When InPSZn (R3m) is calculated with r2SCAN meta-GGA, the me* in the ab plane is 0.17 m₀ and the electron effective mass along c is 0.16 m₀. When AlPt5 (010) (Cmmm) (11.7 Å film) is calculated with r2SCAN+SOC, the specific surface energy is 1.9 J m-2. We ran r2SCAN meta-GGA on Nd2O4 (C2/m) and found that its formation energy from the elements is -3.1 eV/atom. When TeTi5 (P-62m) is calculated with r2SCAN meta-GGA, the DOS at the Fermi level (SOC included) is 1.03 per eV per atom. When N2O3Zr8 (C2/m) is calculated with r2SCAN meta-GGA, the σ_abs/V for a small spherical nanoparticle in water at λ = 400–700 nm is 15 μm²/μm³ and the σ_abs/V for a small spherical nanoparticle in water at λ = 700–1350 nm is 5.5 μm²/μm³. We ran r2SCAN meta-GGA on ZrPtZn11 (C2/m) and found that its resistivity–mean free path product along the worst axis is 19.6 ×10⁻¹⁶ Ω m². We ran r2SCAN meta-GGA on the 119Sn Mössbauer spectrum of MgGaSn2 (Cmmm) and found that its chemical isomer shift of tin relative to SnO2 or CaSnO3 is 2.61 mm/s, its Sn quadrupole splitting is 0.91 mm/s, its principal EFG component Vzz at the Sn site is -10.8 ×10²¹ V/m² and its ηQ(Sn) is 0.37. We ran HSE06 hybrid DFT on BeCo2O4 (Pnma) (temperature: 300) and found that its lattice thermal conductivity along the c axis at 300 K (BTE, HSE06) is 83.00 W/mK. When Fe2S2Tl (041) (Cmcm) (outermost layer a half layer of Tl, subsurface S) is calculated with r2SCAN meta-GGA, the WF is 3.8 eV. We ran PBE0 on a missing Al atom neighboring F substituting for O in rhombohedral perovskite LAO (remark: the host may rearrange around F_O–v_Al(+1); a level of F_O–v_Al may be missing) and found that its binding energy (F_O^• + v_Al^× -> (F_O–v_Al)^•, > 0 is attractive) is 0.99 eV. We ran r2SCAN meta-GGA on CaGaIrO6 (P-31c) and found that its K0 is 108 GPa. When PdTi6N4 (Cmcm) is calculated with r2SCAN meta-GGA, the DOS(EF) is 0.44 per eV per atom. When electrons in Si2Se (Cmcm) is calculated with HSE06+SOC, the S (300 K, doping 1e+18 cm⁻³) is -454 uV/K, the S (300 K, doping 1e+19 cm⁻³) is -257 uV/K and the S (300 K, doping 1e+20 cm⁻³) is -77 uV/K. When Y2Al2Sn3 (C2/m) is calculated with r2SCAN, at 300 K with vibrations, the vibrationally corrected r²SCAN volume at 300 K is 25.22 Å³ per atom. When the NbN(100)/monolayer WS2 contact is calculated with r2SCAN+rVV10, the unrelaxed work of separation W_sep is 1.012 J m-2, the sheet-to-surface distance is 2.816 Å, the WF of the contact is 3.205 eV and the shift of the vacuum level caused by the 2D overlayer is 0.902 eV. We ran r2SCAN meta-GGA on AgPdSc2 (110) (Fm-3m) (7.0 Å film) and found that its specific surface energy is 1.2 J m-2. We ran r2SCAN meta-GGA on AsKO5Tc (C2/c) and found that its formation energy from the elements is -1.7 eV/atom. We ran r2SCAN+rVV10 on the 119Sn Mössbauer spectrum of Cs2AgSnBr5 (Cmc21) and found that its chemical isomer shift of tin relative to SnO2 or CaSnO3 is 4.16 mm/s, its Sn quadrupole splitting is 0.62 mm/s, its principal EFG component Vzz at the Sn site is -7.30 ×10²¹ V/m² and its ηQ(Sn) is 0.41. We ran r2SCAN meta-GGA on AgCuSeSiTe3Zn (P1) and found that its theoretical Eg is 0.9 eV. When BaO8P2Si (C2/m) (at 300 K) is calculated with r2SCAN meta-GGA, the cutoff frequency for 50% of the phonon heat transport in 100 nm grains is 164 cm^-1 and the cutoff frequency for 90% of the phonon heat transport in 100 nm grains is 465 cm^-1. We ran r2SCAN+SOC on AlMnPd2 (P4/mmm) and found that its anisotropy constant K is -0.88 MJ/m³ and its E_MAE is -0.32 meV per magnetic atom. When AgBaBiSr (F-43m) is calculated with GAM, the lowest Γ-point phonon frequency excluding acoustic modes (imaginary reported as negative) is 60.02 cm^-1. When N on O's site in Zr2ON2 (P1) (site 1a at 0.29 0.3 0.82, in the growth that favours it most) is calculated with r2SCAN with HSE06 band edges (remark: further charges may be stable), the defect formation energy of the 0 charge state for EF at the valence band edge is 2.18 eV and the defect formation energy of the -1 charge state for EF at the valence band edge is 2.22 eV. When MoNZr2 (Immm) is calculated with MACE-MPA-0 (machine-learned potential) (remark: without LO-TO splitting), the highest optical phonon frequency at Γ is 512 cm^-1. We ran r2SCAN meta-GGA on Ag3Au3NbS8Ta (C222) and found that its average high-frequency dielectric constant is 5.467 and its long-wavelength index of refraction (isotropic average) is 2.338. We ran r2SCAN+D3(BJ) on AlMg2NO2 (Cmc21) and found that its static relative permittivity is 7. When C19H15N3O3 (P-1) is calculated with HSE06 hybrid DFT, the theoretical minimum direct band gap is 3.28 eV and the theoretical band gap with SOC is 3.23 eV. When Li3In17N18 (Cm) is calculated with r2SCAN meta-GGA, the K0 is 132 GPa. We ran rev-vdW-DF2 on BiLa2O2 (I4/mmm) and found that its mean density of states in a window of roughly ±0.4 eV centred on EF is 0.161 states/eV per atom. We ran r2SCAN+SOC on n-type carriers in NaPZn (P4/nmm) and found that its (PF/τ)_max (600 K, abs(S) ≥ 100 μV/K) is 14 ×10¹⁰ W/(m K² s) and its (PF/τ)_max (900 K, abs(S) ≥ 100 μV/K) is 23 ×10¹⁰ W/(m K² s). When pyrochlore yttrium dititanate (110) (Fd-3m) (outermost layer a half layer of YTi, subsurface 2 O, from the bulk band edges) is calculated with r2SCAN meta-GGA, the surface electron affinity (EA) is 3.0 eV. When AsB4N2P (Pm) is calculated with DFT (PBEsol), the atomic volume is 9 Å³ per atom.